First-principles data

tetragonal Co3Ir4Al (space group P4/mmm, no. 123) by r²SCAN -> volume of the unit cell (Z = 1) 103.6 Å³
Ag2Au3Sn (space group C2) by PET-OMat-S (machine-learned potential) -> unit cell volume 226.6 Å³, number of atoms in the cell 12
cubic LiPt (space group P213, no. 198) by PET-MAD-S 1.6 (machine-learned potential) -> cell volume (8 atoms) 106.6 Å³
monoclinic Na2MgSiO4 (space group Pc, no. 7) by r²SCAN -> unit cell volume (Z = 2) 200.6 Å³, volume per atom 12.54 Å³